Simulation summary

| compound | space group | theory | result |
|---|---|---|---|
| La$_4$PSeS$_2$ | I$\bar{4}$m2 | SevenNet-l3i5 (machine-learned potential) | unit-cell volume 428.5 Å³; number of atoms in the cell 16 |
| AgCuHgSiSe$_4$ | I$\bar{4}$ | DFT (PBEsol) | cell volume (16 atoms) 375.9 Å³ |
| InGa3Al2P2As4 | P1 | DFT (PBEsol) | volume of the unit cell 272.1 Å³; number of formula units Z 1 |
| Ta2NbTe6 | C2/m | r²SCAN+D4 | cell volume V (18 atoms) 487.8 Å³ |
| RbZnP | P6$_3$/mmc | optB88-vdW | unit-cell volume (Z = 2) 160.2 Å³ |
| Ti$_5$Pb | Cmmm | SOGGA11 | unit cell volume (12 atoms) 228.8 Å³; volume per atom 19.07 Å³ |
| cubic antiperovskite Sr3GeO | Pm-3m | DFT (PBEsol) | unit-cell volume 124.9 Å³; number of formula units Z 1; volume per atom 24.99 Å³ |
| CsRb$_2$BiO$_4$ | Pmn2$_1$ | DFT (r2SCAN) | unit-cell volume (Z = 2) 389.0 Å³ |